Simulation summary

MnSnVF6 (P-31c, no. 163)
functional: r2SCAN + SOC
V orbital magnetic moment (spin quantization axis along c): -0.028 μ_B
V orbital moment for magnetization along [1 −1 0]: -0.027 μ_B

Ba3IrO5 (Immm, no. 71)
functional: MACE-MPA-0 (machine-learned potential)
bulk elastic modulus: 91 GPa

Hf2CuGe4 (Cmcm, no. 63), (170) facet
functional: r2SCAN
work function: 4.4 eV

ScNi3Cu2 (P63mc, no. 186), (0001) facet, slab: large
functional: r2SCAN
NH adsorption energy (r2SCAN): -0.98 eV
N2 adsorption energy (r2SCAN): -0.71 eV
adsorption energy of NH relative to that of N2 at the r²SCAN level: -0.27 eV

Lu4Hf3O12 (P-1, no. 2)
functional: r2SCAN
average QTAIM charge of Lu: 2.22 e
average QTAIM charge of Hf: 2.71 e
average QTAIM charge of O: -1.41 e

BeGa2Te4 (I-4, no. 82), +1% biaxial strain parallel to (001)
functional: LDA
hole eff. mass (directional harmonic avg.): 0.232 mₑ

HfNbMnCo (F-43m, no. 216)
functional: PBEsol+DMFT
computed band gap: 0.0 eV

Ba2CaUO6 (C2/m, no. 12), vanadium substituting for U
functional: r2SCAN with HSE06 band edges
no-phonon line energy for electron trapping by the defect in charge state 0: 2.86 eV
lattice reorganization energy λ (e⁻ capture, initial q = 0): 1.02 eV
mean phonon energy of the q → q − 1 electron-capture transition with q = 0: 51 meV
lower limit of the Huang-Rhys parameter for electron capture at q = 0: 20.2
classical NMP barrier (e⁻ capture, initial charge state 0): 0.83 eV
free-to-bound emission peak (radiative electron capture, initial q = 0): 1.84 eV

ordered Hf0.5Zr0.5O2 (Pc, no. 7), complex formed by Al substituting for Zr and Ga substituting for Hf, compositionally ordered alloy
functional: r2SCAN
remark: the host may rearrange around Al_Zr–Ga_Hf(0)
metastable charge-state transition level (0/1-) referenced to the VBM: 0.66 eV

Mg9Be (Pmmn)
functional: r2SCAN
modulus of rigidity: 18 GPa
E: 47 GPa

BiCu3Se4 (Pmn21, no. 31)
functional: r2SCAN
6s orbital population per Bi atom (occupied states): 1.9
band center ε_6s − EF of occupied Bi states: -11.07 eV
6p orbital population per Bi atom (occupied states): 2.4
3d orbital population per Cu atom (occupied states): 9.7
band center ε_3d − EF of occupied Cu states: -2.37 eV
4p orbital population per Se atom (occupied states): 4.7

Zr7Ag (Fm-3m, no. 225)
functional: r2SCAN
L* (CIELAB colour): 80
a* value: 5
b* coordinate in CIELAB colour space: 4
CIE 1976 a,b chroma: 7